DFT results

| formula | space group | method | minimum optical phonon frequency ω_min at the Γ point (imaginary modes negative) [cm⁻¹] | mean linear expansion coefficient α at room temperature [ppm/K] | macroscopic Grüneisen parameter at room temperature | heat capacity at constant pressure (300 K) [J/(mol K)] | absolute entropy at 298.15 K [J/(mol K)] |
|---|---|---|---|---|---|---|---|
| PdCu2In | P4/mmm | r²SCAN | 113.4 | 16.25 | 2.469 | 100.68 | 154.20 |